Computed values

We ran PET-OMat-S (machine-learned potential) on ordered Al$_{0.75}$In$_{0.25}$P$_{0.25}$As$_{0.75}$ [Cm, no. 8] and found that its highest zone-centre vibration of the computed cell is 258.8 cm⁻¹ and its energy of mixing from In4PAs3 and Al4PAs3 in the C2/m structure is 15.68 meV/atom. We ran DFT-r2SCAN on AuCoNa$_2$O$_4$ [Cm, no. 8] (+1.5% biaxial strain in the (100) plane, other dimensions held) and found that its highest zone-centre vibration of the computed cell is 665.7 cm⁻¹, its largest spin moment on one atom is 1.628 μB, its energy relative to the unstrained cell is 2.083 meV/atom and its mean in-plane stress, positive in tension is 1.549 GPa. We ran rVV10 on CCl$_2$Sc$_2$ [R-3m, no. 166] (remark: doubtful: it relaxed to a cell whose proportions differ from the given one's by over 8%) and found that its highest zone-centre vibration of the computed cell is 577.2 cm⁻¹. We ran DFT-r2SCAN on ordered Mg$_{0.5}$Cd$_{0.5}$Te$_{0.25}$S$_{0.75}$ [Cm, no. 8] and found that its highest zone-centre vibration of the computed cell is 345.9 cm⁻¹ and its energy of mixing from MgCdS2 and MgCdTe2 in the Cm structure is 34.07 meV/atom. When TiS$_3$ (titanium trisulphide) [P2$_1$/m, no. 11] is calculated with SevenNet-0+D3(BJ) (machine-learned potential), the highest zone-centre vibration of the computed cell is 537.0 cm⁻¹. We ran DFT-r2SCAN on rock-salt KCl [Fm-3m] and found that its highest zone-centre vibration of the computed cell is 144.9 cm⁻¹. We ran DFT-PBEsol on Bi2O2Se [I4/mmm] and found that its highest zone-centre vibration of the computed cell is 497.6 cm⁻¹. We ran DFT-PBEsol on HgMoO$_4$ (mercuric molybdate) [C2/c, no. 15] and found that its highest zone-centre vibration of the computed cell is 911.1 cm⁻¹. We ran HSE06+D3(BJ) on InSe (indium(II) selenide) [C2/m, no. 12] and found that its highest zone-centre vibration of the computed cell is 238.7 cm⁻¹. We ran PET-OMAD-S (machine-learned potential) on Ag$_2$BaS$_2$ [P-3m1, no. 164] and found that its highest zone-centre vibration of the computed cell is 258.6 cm⁻¹. When stannite Ag$_2$CoS$_4$Sn (+1.6% biaxial strain in the (100) plane) is calculated with DFT-PBEsol, the highest zone-centre vibration of the computed cell is 333.3 cm⁻¹, the largest spin moment on one atom is 1.929 μB, the energy relative to the unstrained cell is 1.739 meV/atom and the mean in-plane stress, positive in tension is 0.802 GPa. We ran DFT-PBEsol on FeGe$_2$ (iron digermanide) [Fmmm, no. 69] and found that its highest zone-centre vibration of the computed cell is 318.8 cm⁻¹, its largest spin moment on one atom is 1.308 μB and its density of states within about 0.4 eV of the Fermi level is 0.489 states/eV per atom. Measurements on FeGe2 (I4/mcm) find an ordered moment of 1 μB (for Fe, 4.2 K, approximate). When černýite (CCdTS) is calculated with MACE-MPA-0 (machine-learned potential), the highest zone-centre vibration of the computed cell is 321.5 cm⁻¹. We ran DFT-r2SCAN on K2NaSc3Se6 [Cm] and found that its highest zone-centre vibration of the computed cell is 287.5 cm⁻¹ and its energy of mixing from KScSe2 and NaScSe2 in the R3m structure is 10.98 meV/atom. We ran r2SCAN+D3(BJ)-ATM on cubic LaAlO3 [Pm-3m] and found that its highest zone-centre vibration of the computed cell is 793.5 cm⁻¹. We ran PET-MAD-S 1.6 (machine-learned potential) on LiScPt [P21/m] and found that its highest zone-centre vibration of the computed cell is 492.3 cm⁻¹.